Calculated properties

With r²SCAN+U+rVV10, we obtain for rhombohedral Mg3CoCl8 in R-3m (at 600 K) a median group speed of heat-carrying modes in the direction of best heat conduction of 2.5 km/s and a median phonon lifetime (heat-carrying modes, κ_max direction) of 2.8 ps.
Calculations on EuNp(PO4)2 in P-1 with DFT (r2SCAN) yield a net magnetization of 0.80 T and a spin polarisation P(EF) of 100 %.